{"compound": "CeRh2Ge2", "space_group": "I4/mmm", "method": "r2SCAN", "unit cell volume (10 atoms) [Å³]": 182.0}